compound	theory	strongest Raman line efficiency [×10⁻⁹ per cm per sr]	total Raman efficiency [×10⁻⁹ per cm per sr]
L12 Fe3Ge	r2SCAN	0	0
L10 CoNi	r2SCAN	0	0